Task: estimate the HSEsol result for EuPd2Si2 [P4/nmm, #129] (remark: another spin order may be lower).
Answer: total spin moment per formula unit 7.07 μB

Task: estimate the DFT (PBE) result for Sc2Nb3 [I4/mmm].
Answer: total spin moment 0.00 μB per formula unit

Q: What does r2SCAN+U give for MnIr2O5 [Pmn2_1, #31]?
A: The magnetic moment per formula unit is 0.00 μB.

Task: estimate the DFT (PBEsol) result for LuSnSbO6 [P312].
Answer: total magnetization 0.00 μB per formula unit

Task: estimate the DFT (PBEsol) result for ZrSc2Fe3Pt6 [C2/m, #12] (remark: another spin order may be lower).
Answer: total spin moment 7.37 μB per formula unit

Q: What does DFT (r2SCAN) give for Ti2Co3Ni3 [P63/mmc]?
A: The total magnetic moment is 2.87 μB per formula unit.

Task: estimate the r2SCAN+rVV10 result for MgVI4 [P2/m] (remark: another spin order may be lower).
Answer: total magnetization 3.0 μB per formula unit

Task: estimate the DFT (r2SCAN) result for pyrite-type MnSe2 [Pa-3] (remark: in its own antiferromagnetic order).
Answer: net magnetic moment 0.00 μB per formula unit

Task: estimate the r2SCAN+U result for LiNiOF2 [P2_1/c, #14].
Answer: total spin moment per formula unit 0.00 μB

Task: estimate the HISS result for KPrO2 [R-3m, #166] (remark: other calculations of this phase find no net moment).
Answer: net moment per formula unit 2.0 μB

Task: estimate the DFT (r2SCAN) result for Hf5C2 [I4_1/a, #88].
Answer: magnetic moment per formula unit 0.00 μB

Q: What does r2SCAN+rVV10 give for RbSm2Ag3Se5 [Cmcm, #63] (remark: 4f moments left out)?
A: The magnetic moment is 0.00 μB/formula unit.